Computed values

Y$_{4}$SiSe$_{2}$ (Cmcm) by r2SCAN+rVV10 → volume of the unit cell 708.1 Å³, number of atoms in the cell 28
Zn$_{6}$Ru$_{2}$Cd$_{3}$Ca (R3m) by DFT-PBEsol → volume of the unit cell (hexagonal axes) 585.7 Å³, number of atoms in the cell 36
AlCd$_{2}$NaS$_{4}$ (I$\bar{4}$) by HSEsol → volume of the unit cell (Z = 2) 376.5 Å³
delta-YH$_{2}$ by MACE-MPA-0 (machine-learned potential) → volume of the unit cell 142.4 Å³, number of formula units Z 4
GaSc$_{2}$YC (P4/mmm) by AM05 → volume of the unit cell (5 atoms) 95.38 Å³, volume per atom 19.08 Å³
antifluorite Li$_{2}$Se by DFT-r2SCAN → volume of the unit cell 214.9 Å³, number of atoms in the cell 12
Rh$_{2}$FeZr$_{3}$ (P4/mmm) by HSE03 (remark: doubtful) → volume of the unit cell 105.7 Å³, number of atoms in the cell 6
Y8N7F (Fm-3m) by DFT-r2SCAN → volume of the unit cell 936.3 Å³, number of formula units Z 4
Na2Li2Cl3Br (P4/mmm) by MACE-MPA-0+D3(BJ) (machine-learned potential) → volume of the unit cell 160.2 Å³, number of formula units Z 1
Bi$_{3}$Pb$_{2}$Zn$_{2}$As (C2) by PET-OMAD-S (machine-learned potential) → volume of the unit cell (16 atoms) 523.7 Å³
Zn$_{4}$CuPd (C2/m) by DFT (LDA) → volume of the unit cell 150.9 Å³, number of formula units Z 2, volume per atom 12.57 Å³
TiPt (P4/nmm) by PET-OMat-S (machine-learned potential) → volume of the unit cell (Z = 2) 65.04 Å³
Co2IrBi (Pmmn) by r2SCAN+rVV10 → volume of the unit cell (8 atoms) 139.4 Å³
BiKF6 (No. 148) by HISS → volume of the unit cell (hexagonal axes) 399.4 Å³, number of formula units Z 3
Ni$_{2}$NpGe$_{2}$ (I4/mmm) by PET-OMat-S (machine-learned potential) → volume of the unit cell (Z = 2) 161.7 Å³
rock-salt InN (Fm$\bar{3}$m) by optB88-vdW → volume of the unit cell (8 atoms) 106.0 Å³
YTa(PO4)2(SeO4) (Cc) by DFT-r2SCAN → volume of the unit cell (Z = 4) 1083 Å³
InCu$_{4}$Sc (F$\bar{4}$3m) by DFT-PBEsol → volume of the unit cell 339.1 Å³, number of atoms in the cell 24
MnB$_{2}$ (P6/mmm) by DFT-PBEsol (remark: not the ground state) → volume of the unit cell 22.19 Å³, number of atoms in the cell 3
Hf$_{2}$NiO$_{5}$ (I4/m) by DFT-PBE → volume of the unit cell (Z = 4) 345.9 Å³, volume per atom 10.81 Å³
Eu2Mg2SiGe (Pmc21) by DFT-HSE06 → volume of the unit cell 297.0 Å³, number of formula units Z 2, volume per atom 24.75 Å³
Zn2GaSbN4 (I-4) by r2SCAN+D4 → volume of the unit cell 197.1 Å³, number of formula units Z 2
Rh2CrSn (I4/mmm) by DFT-r2SCAN → volume of the unit cell (Z = 2) 121.1 Å³, volume per atom 15.14 Å³
Sb$_{2}$S$_{3}$ (R$\bar{3}$m) by HSE06+D3 → volume of the unit cell (hexagonal axes) 345.0 Å³, number of formula units Z 3
Sc2Be2Se (P-6m2) by DFT-PBEsol → volume of the unit cell (Z = 1) 81.00 Å³, volume per atom 16.20 Å³
AlRe$_{2}$YC (Cmcm) by DFT-r2SCAN → volume of the unit cell (Z = 4) 322.0 Å³, volume per atom 16.10 Å³
PbO$_{2}$ (I4$_{1}$/amd) by r2SCAN+D3(BJ) → volume of the unit cell (Z = 4) 192.8 Å³, volume per atom 16.06 Å³
dehydroxylated pyrophyllite (Al$_{2}$Si$_{4}$O$_{11}$) by r2SCAN+D3(BJ) → volume of the unit cell 217.5 Å³, number of atoms in the cell 17
NiCoNb$_{2}$ (Pmmm) by PET-OMat-S (machine-learned potential) → volume of the unit cell 57.15 Å³, number of atoms in the cell 4
HgBa$_{2}$O$_{3}$ (R$\bar{3}$m) by MACE-MPA-0 (machine-learned potential) → volume of the unit cell (hexagonal axes) 421.6 Å³, number of formula units Z 3, volume per atom 23.42 Å³
Sn$_{5}$Co$_{6}$B$_{2}$ (P$\bar{6}$2m) by DFT-r2SCAN → volume of the unit cell (13 atoms) 180.3 Å³
PtNaCs$_{2}$H$_{5}$ (P4/mmm) by r2SCAN+rVV10 → volume of the unit cell 165.8 Å³, number of formula units Z 1, volume per atom 18.42 Å³